Simulation summary

formula  symmetry  method  result
rhombohedral C2 Cr1 Fr1 O6  #148  r2SCAN+U  m_h (∥ ab) 4.5 m₀; m*_h,∥c 24 m₀
monoclinic As2 K3 O5 Rb1  #8  DFT (r2SCAN)  hole effective mass at 16° from the a axis 2.9 m₀; hole effective mass at 16° from the c* axis 5.4 m₀; effective mass of holes in the b direction 9.7 m₀
monoclinic Fe1 O8 Pb1 Se2  #12  r2SCAN+U  m*_h,∥c 7.1 m₀
monoclinic F6 Mg1 Ta1  #12  DFT (r2SCAN)  effective mass of holes in the b direction 12 m₀; effective mass of holes at 11° to the c-axis 14 m₀
monoclinic C8H17N3O4S2  #4  r2SCAN+rVV10  effective hole mass parallel to a 2.3 m₀
monoclinic O19 Rb2 Si8 Zn2  #5  DFT (r2SCAN)  effective mass of holes in the b direction 3.8 m₀; effective hole mass parallel to a 33 m₀
orthorhombic Ac1 N1 O1 Yb1  #29  DFT (r2SCAN)  m*_h,∥c 42 m₀
triclinic C9H16B10N2  #2  r2SCAN+rVV10  hole effective mass at 13° from the c* axis 3.4 m₀; hole effective mass at 14° from the a axis 14 m₀
monoclinic Br6 Cu1 Np1  #5  r2SCAN+rVV10  effective mass of holes in the b direction 12 m₀; effective mass of holes at 15° to the c-axis 17 m₀; effective hole mass along a direction tilted 15° from the normal to the b–c plane 34 m₀
orthorhombic I3 In1 Tl2  #71  r2SCAN+rVV10  effective mass of holes in the b direction 0.29 m₀; m*_h,∥c 0.47 m₀; effective hole mass parallel to a 0.47 m₀
orthorhombic B1 La1 O5 Te1  #61  DFT (r2SCAN)  m*_h,∥c 4.0 m₀; effective mass of holes in the b direction 6.3 m₀; effective hole mass parallel to a 10 m₀
orthorhombic Li1 S4 Sm2 Tl1  #63  r2SCAN+rVV10  effective hole mass parallel to a 0.53 m₀; effective mass of holes in the b direction 1.0 m₀; m*_h,∥c 2.6 m₀
orthorhombic Bi2 In1 K2 Li1  #72  r2SCAN+rVV10  effective hole mass parallel to a 0.31 m₀; m*_h,∥c 0.41 m₀; effective mass of holes in the b direction 35 m₀
tetragonal F1 Ga1 O2 Sn1  #99  DFT (r2SCAN)  m_h (∥ ab) 1.2 m₀; m*_h,∥c 9.9 m₀
monoclinic C2H8CoMoN2O4  #14  r2SCAN+rVV10  effective mass of holes in the b direction 8.2 m₀; m*_h,∥c 14 m₀
monoclinic Co1 Li2 O4 Sn1  #10  r2SCAN+U  effective mass of holes in the b direction 0.77 m₀